DFT-r2SCAN run on BaGa2O4 [Ama2] finished: bulk modulus = 83 GPa